Simulation summary

Task: estimate the Boltzmann equation in PET-MAD, on a structure that the potential relaxed and DFT didn't result for La₂O₂S (No. 164) (temperature: 300).
Answer: average lattice thermal conductivity at 300 K from the Boltzmann transport equation with a machine-learned potential 9.27 W m-1 K-1, largest eigenvalue of the κl tensor at 300 K (MLIP + BTE) 9.86 W m-1 K-1, lowest directional lattice thermal conductivity at 300 K from the Boltzmann transport equation with a machine-learning interatomic potential 8.10 W m-1 K-1, lattice thermal conductivity anisotropy ratio κ_max/κ_min at 300 K (BTE, machine-learned potential) 1.22, MLIP-BTE average κ_lat at 300 K with no isotope scattering 9.30 W m-1 K-1 and avg. phonon linewidth/frequency (300 K, BTE, ML potential) 1.80 %
As measured, it has a thermal conductivity of 0.05 W/(cm K) (hexagonal, single crystal).

Q: What does Boltzmann equation in PET-MAD, on a structure that the potential relaxed and DFT didn't give for Ag₂InAlSe₄ (silver indium aluminum selenide) (No. 82) (temperature: 300)?
A: The average lattice thermal conductivity at 300 K from the Boltzmann transport equation with a machine-learned potential is 0.92 W m-1 K-1, the largest eigenvalue of the κl tensor at 300 K (MLIP + BTE) is 0.96 W m-1 K-1, the lowest directional lattice thermal conductivity at 300 K from the Boltzmann transport equation with a machine-learning interatomic potential is 0.84 W m-1 K-1, the lattice thermal conductivity anisotropy ratio κ_max/κ_min at 300 K (BTE, machine-learned potential) is 1.15, the MLIP-BTE average κ_lat at 300 K with no isotope scattering is 0.93 W m-1 K-1 and the avg. phonon linewidth/frequency (300 K, BTE, ML potential) is 4.26 %.